Computed values

dithallium telluride (C2/c, monoclinic); hybrid DFT (HSE06); conventional cell volume (132 atoms) 4648 Å³
Pb3C2Ge (P3m1, trigonal); PET-MAD-S 1.6 (machine-learned potential); unit-cell volume (Z = 1) 137.8 Å³